Computed values

Within DFT (PBE), Cs₂Ba₈Pt₃Au₇ in #38 is found to have a mean atomic volume of 34.6 Å^3/atom.